| compound | symmetry | functional | result |
|---|---|---|---|
| spinel sodium molybdate | - | r2SCAN meta-GGA | net magnetic moment μ 0.00 Bohr magnetons per atom |
| tetragonal MgZr₂Sc | I-4m2 | DFT-LDA | V/N 21.0 A^3/atom |